* Fe3Nb2Si (P6_3/mmc, hexagonal): r2SCAN meta-GGA unit cell volume (Z = 2) 160.6 Å³, volume per atom 13.38 Å³
* Sn3Si2 (Cm, monoclinic): GFN1-xTB (tight binding) unit cell volume 574.9 Å³, number of formula units Z 4
* Hf3Mo (Immm): r2SCAN meta-GGA unit cell volume (Z = 2) 163.1 Å³
* K3NbOHF7 (C2/c, monoclinic): r2SCAN meta-GGA unit cell volume (52 atoms) 831.5 Å³, volume per atom 15.99 Å³